Simulation summary

SmNiSi2 [Cmcm] was studied in r²SCAN, where its E_above_hull equals 0.0 meV per atom, its DOS(EF) equals 0.38 per eV per atom, its band value of the electronic specific heat coefficient equals 3.56 mJ/(mol K²) and its density equals 6.59 g/cm3. Within r²SCAN, Nb7Co6 [R-3m] is found to have an E_above_hull of 41 meV per atom, a cohesive energy per atom of 5.72 eV per atom, a DOS(EF) of 0.94 per eV per atom, a band value of the electronic specific heat coefficient of 28.7 mJ/(mol K²) and a density of 8.92 g/cm3. Al4PtY [Cmcm] was studied in r²SCAN, where its E_above_hull equals 60 meV per atom, its cohesive energy per atom equals 4.81 eV per atom, its DOS(EF) equals 0.31 per eV per atom, its band value of the electronic specific heat coefficient equals 4.44 mJ/(mol K²), its density equals 5.92 g/cm3 and its heat of formation with spin-orbit effects included equals -0.783 eV per atom. Within r²SCAN, Al3Ge [Pm-3m] is found to have an E_above_hull of 170 meV per atom, a cohesive energy per atom of 3.49 eV per atom, a DOS(EF) of 0.36 per eV per atom, a band value of the electronic specific heat coefficient of 3.40 mJ/(mol K²) and a density of 3.86 g/cm3. AuMg8Pt2 [C2/m] was studied in r²SCAN, where its E_above_hull equals 24 meV per atom, its cohesive energy per atom equals 3.15 eV per atom, its DOS(EF) equals 0.34 per eV per atom, its band value of the electronic specific heat coefficient equals 8.8 mJ/(mol K²), its density equals 6.24 g/cm3 and its heat of formation with spin-orbit effects included equals -0.558 eV per atom. YNi2 [P6/mmm] was studied in r²SCAN, where its E_above_hull equals 28 meV per atom, its cohesive energy per atom equals 4.82 eV per atom, its DOS(EF) equals 0.35 per eV per atom, its band value of the electronic specific heat coefficient equals 2.43 mJ/(mol K²) and its density equals 6.69 g/cm3. Within r²SCAN, Pt3Y4 [R-3] is found to have an E_above_hull of 33 meV per atom, a cohesive energy per atom of 5.96 eV per atom, a DOS(EF) of 0.61 per eV per atom, a band value of the electronic specific heat coefficient of 10.08 mJ/(mol K²), a density of 9.55 g/cm3 and a heat of formation with spin-orbit effects included of -1.148 eV per atom. Within r2SCAN+rVV10, Ce4ZnSe3 [Pm-3m] is found to have an E_above_hull of 39 meV per atom, a cohesive energy per atom of 5.02 eV per atom, a DOS(EF) of 0.65 per eV per atom, a band value of the electronic specific heat coefficient of 12.24 mJ/(mol K²) and a density of 6.54 g/cm3.